Computed values

## tetragonal MgLaGe2 in P4/mmm, tetragonal
rev-vdW-DF2 results
conventional cell volume (4 atoms): 91.07 Å³
volume per atom: 22.77 Å³

## monoclinic Co3NiGe4 in C2/m, monoclinic
SevenNet-0 (machine-learned potential) results
conventional cell volume: 215.1 Å³
number of formula units Z: 2
volume per atom: 13.44 Å³

## Cs2K2Zn4Sb3P in Cm
SevenNet-0+D3(BJ) (machine-learned potential) results
conventional cell volume: 737.7 Å³
number of formula units Z: 2
volume per atom: 30.74 Å³

## monoclinic Au3SnSb in P2/m, monoclinic
PET-OMat-S (machine-learned potential) results
conventional cell volume: 240.6 Å³
number of formula units Z: 2

## rhombohedral NiFeF6 in R32, rhombohedral
r²SCAN+U results
conventional cell volume (hexagonal axes): 560.6 Å³
number of formula units Z: 6
volume per atom: 11.68 Å³

## orthorhombic TaV2Pd2 in Fmmm, orthorhombic
DFT-HSE06 results
conventional cell volume (Z = 4): 296.9 Å³

## SrPt2As in I-42d
DFT-PBEsol results
conventional cell volume (Z = 4): 415.8 Å³

## cubic Rb2ScInF6 in Fm-3m, cubic
r²SCAN+rVV10 results
conventional cell volume (40 atoms): 755.2 Å³

## trigonal Ta4Hf5 in P-3m1, trigonal
HSE12s results
conventional cell volume: 185.9 Å³
number of formula units Z: 1

## trigonal CuGa4 in P3_121, trigonal
PET-OMat-S (machine-learned potential) results
conventional cell volume: 263.0 Å³
number of formula units Z: 3
volume per atom: 17.54 Å³

## TiGeO4 in F-43m
DFT-PBEsol results
conventional cell volume: 543.0 Å³
number of formula units Z: 4

## monoclinic K3La2SmS6 in C2/m, monoclinic
r²SCAN+rVV10 results
conventional cell volume: 671.5 Å³
number of formula units Z: 2

## hexagonal Sc2YAlO6 in P-6m2, hexagonal
SevenNet-0 (machine-learned potential) results
conventional cell volume (10 atoms): 125.5 Å³

## monoclinic TlEuCu2O4 in P2/m, monoclinic
DFT-r2SCAN results
conventional cell volume (Z = 1): 127.6 Å³

## cubic Nb2MoIr in Fm-3m, cubic
DFT-PBEsol results
conventional cell volume (Z = 4): 255.8 Å³

## orthorhombic CoAsP in Pbca, orthorhombic
DFT-PBE results
conventional cell volume: 342.5 Å³
number of atoms in the cell: 24
volume per atom: 14.27 Å³

## EuAg2Zn2 in I4/mmm
DFT-r2SCAN results
conventional cell volume (10 atoms): 206.1 Å³

## tetragonal In2SeBr4 in I4/mmm, tetragonal
DFT-r2SCAN results
conventional cell volume: 488.5 Å³
number of formula units Z: 2

## tetragonal ordered Cd0.75Zn0.25Se in I-42m, tetragonal
Stillinger-Weber (force field) results
conventional cell volume (16 atoms): 422.2 Å³

## trigonal Ga2Al4N5P in P3m1, trigonal
DFT-r2SCAN results
conventional cell volume: 144.5 Å³
number of formula units Z: 1

## tetragonal Ca3Sn4Se7 in I4/mmm, tetragonal
r²SCAN+rVV10 results
conventional cell volume (Z = 2): 743.7 Å³
volume per atom: 26.56 Å³

## cubic tin disulfide in Fd-3m, cubic
DFT-r2SCAN results
conventional cell volume: 1137 Å³
number of atoms in the cell: 48

## tetragonal AgAl5S8 in P-42m, tetragonal
r²SCAN+rVV10 results
conventional cell volume: 297.8 Å³
number of atoms in the cell: 14

## cubic Ge5C3 in P-43m, cubic
DFT-PBEsol results
conventional cell volume: 114.4 Å³
number of atoms in the cell: 8

## monoclinic Ho5Tc2O12 in C2/m, monoclinic
DFT-r2SCAN results
conventional cell volume (38 atoms): 486.8 Å³
volume per atom: 12.81 Å³

## cubic LiGaC in F-43m, cubic
DFT-PBEsol results
remark: doubtful: two programs disagree under PBEsol
conventional cell volume (12 atoms): 120.0 Å³

## orthorhombic La3YC8 in Immm, orthorhombic
DFT-HSE06 results
conventional cell volume: 388.8 Å³
number of formula units Z: 2
volume per atom: 16.20 Å³

## hexagonal MgCdZnS3 in P6_3mc, hexagonal
r²SCAN+rVV10 results
conventional cell volume: 267.0 Å³
number of atoms in the cell: 12

## BaIn2P2 in R-3m
DFT-r2SCAN results
conventional cell volume (hexagonal axes): 421.8 Å³
number of formula units Z: 3

## CoB in Pnma
PET-OMat-S (machine-learned potential) results
conventional cell volume: 62.14 Å³
number of formula units Z: 4
volume per atom: 7.767 Å³

## Ho2V2O7 in Fd-3m
r²SCAN+U+rVV10 results
conventional cell volume (Z = 8): 981.2 Å³

## alpha-samarium in R-3m, rhombohedral
RPBE results
conventional cell volume (hexagonal axes, 9 atoms): 319.6 Å³